Calculated properties

At the r²SCAN level, trigonal SrBiNpO$_{6}$ (space group #163) shows an energy separation between the two highest valence bands of 0.00 eV.
At the HSE06 level, the v$_{\mathrm{Zn}}$ defect in orthorhombic ZnSiN$_{2}$ (space group #33) (remark: further charges may be stable) shows a zero-phonon line (ZPL) for electron capture at q = -1 of 3.26 eV, a reorganization energy for electron capture by the q = -1 defect of 0.81 eV, a mean phonon energy of the q → q − 1 electron-capture transition with q = -1 of 83 meV, a lower bound on the Huang–Rhys factor S for electron capture in charge state -1 of 9.7, a classical nonradiative multiphonon (NMP) barrier for electron capture in charge state -1 of 1.85 eV and a luminescence peak if a centre of charge -1 captures an electron radiatively of 2.45 eV.
At the DD-RSH-CAM level, the neutral v$_{\mathrm{S}}$ defect (site 4 of 4) in trigonal Cd$_{5}$ZnS$_{4}$Se$_{2}$ (space group #156) (36-atom supercell) shows a calculated widest band gap in the vicinity of the Fermi level of 2.033 eV and a calculated gap between the highest occupied and lowest unoccupied levels of 2.033 eV.
According to PBEsol, CaCuPN (space group P4/nmm) has a calculated band gap of 0.00 eV.
At the r2SCAN shifted to the HSE06 gap level, monoclinic CsMoO$_{2}$(NO$_{3}$)$_{3}$ (space group #5) shows an index of refraction at 589 nm along a principal axis tilted 51° from a of 1.72, a refractive index for 589 nm light polarised parallel to the b-axis of 1.73 and a principal index of refraction at λ = 589 nm with vibration direction 27° from c of 1.76.
At the r2SCAN+U level, trigonal AgNiNpO$_{6}$ (space group #163) shows an absolute local spin moment on Ag including SOC of 0.48 μ_B, an absolute local spin moment on Ni including SOC of 1.41 μ_B and a net spin magnetisation including spin-orbit coupling of 0.28 μB per formula unit.
At the r²SCAN level, rhombohedral Na$_{4}$LiCe$_{3}$S$_{8}$ (space group #166) shows a calculated band gap of 0.00 eV.
According to r²SCAN, CaIrIn4 (space group Pmma) (remark: metallic, and in good metals electrons carry most of the heat) has a K/μ of 1.81, a compressional wave velocity of 3.91 km s⁻¹, a transverse wave speed c$_{T}$ of 2.20 km s⁻¹, an average sound speed v$_{avg}$ of 2.45 km s⁻¹, a Debye temperature of 256 K and a minimum lattice thermal conductivity of 0.57 W m-1 K-1.
According to HSE06+D3(BJ), trigonal Li$_{2}$TeCl$_{6}$ (space group #162) (P$\bar{3}$1m configuration, 33% heteroatomic pairs) (remark: doubtful: it includes the strain energy of another functional's geometry) has a relative energy vs. the P$\bar{3}$1m ordering with 67% heteroatomic pairs of 433.6 meV/atom.
According to HSE06, SrTiF6·2H2O (space group P21/c) has a calculated band gap of 6.35 eV.
According to r2SCAN+rVV10 with HSE06 band edges, a LaRh$_{2}$ (100)/Sb$_{2}$S$_{3}$ (100) stack (remark: this method failed a lab check: a barrier's change between two metals on one substrate) has an E$_{c}$ − E$_{F}$ at the interface of 0.46 eV and an E$_{F}$ − E$_{v}$ at the interface of 1.32 eV.
At the rev-vdW-DF2 level, tetragonal NiGeSe$_{2}$ (space group #129) shows an atomic volume of 21.0 Å^3/atom.
According to r²SCAN, GdGaO3 (space group R-3c) has a band-gap shift per unit pressure of 13.2 meV/GPa, a calculated volumetric deformation potential of the energy gap of -2.57 eV, a calculated V(∂E$_{g}$^dir/∂V) of -2.57 eV, a log-log slope of magnetic moment versus volume of 0.01 and a bulk modulus of 195 GPa.
According to PBEsol, hexagonal CdLi$_{5}$ (space group #189) has an average DOS within approximately ±0.2 eV of the Fermi level of 0.418 states/eV per atom.
According to r²SCAN, triclinic Li$_{4}$CrSbPo$_{2}$O$_{12}$ (space group #1) has an effective mass of holes at an angle of 9° to [110] of 4.0 m_0, an effective mass of holes at an angle of 13° to [1$\bar{1}$0] of 5.7 m_0 and a hole eff. mass (3° from ab-plane normal) of 23 m_0.
According to r2SCAN+rVV10, the neutral As$_{\mathrm{i}}$ defect in orthorhombic Ga$_{3}$AsSb$_{2}$ (space group #25) (24-atom cell, μ$_{i}$ = μ$_{i}$(pure element)) (remark: doubtful) has a defect formation energy of 2.37 eV.
According to r²SCAN, BaCuO2 (space group P63/mmc) has a log-log slope of magnetic moment versus volume of 0.10 and a bulk modulus of 50.7 GPa. In the lab, BaCuO2 (Im-3m) shows a bulk modulus of 114 GPa.
According to r²SCAN, HfTi2AgN (space group P4/mmm) has an average interband ε₂ between 800 and 2500 nm of 26.
At the r²SCAN level, the (110) face of tetragonal Pt$_{8}$Cu$_{4}$Pb (space group #139) shows an electron work function of 4.48 eV.
According to r²SCAN, tetragonal Tb$_{5}$Tl$_{3}$ (space group #140) has an electron count per formula unit in the interstitial region of 0.11.
At the PET-MAD-S 1.6 (machine-learned potential) level, the Ag$_{\mathrm{Mg}}$ defect in tetragonal MgScCo$_{4}$B$_{4}$ (space group #123) (1 out of 4) shows a substitution energy E$_{sub}$ of 1.85 eV.
At the r²SCAN level, carbon interstitial migration in GaP (neutral charge state) shows an energy barrier for migration in three dimensions of 0.81 eV.
At the HSE06 level, tetragonal Ca$_{2}$MnTiO$_{6}$ (space group #87) shows a calculated direct band gap of 2.94 eV.
According to r2SCAN+SOC, holes in CsSmO2 (space group P63/mmc) has a thermoelectric power at 300 K and a carrier density of 1e+18 cm⁻³ of 721 μV/K, a thermoelectric power at 300 K and a carrier density of 1e+19 cm⁻³ of 523 μV/K, a thermoelectric power at 300 K and a carrier density of 1e+20 cm⁻³ of 334 μV/K and a thermoelectric power at 300 K and a carrier density of 1e+21 cm⁻³ of 172 μV/K.